1. AgSeS (No. 10): DFT (r2SCAN) plasma energy ħω_p 4.55 eV, r.m.s. Fermi speed 6.31 ×10⁵ m/s, ρλ 15.2 ×10⁻¹⁶ Ω m², smallest principal plasma frequency 4.08 eV, ω$_{p}$,max 5.07 eV, resistivity–mean free path product along the best axis 12.4 ×10⁻¹⁶ Ω m²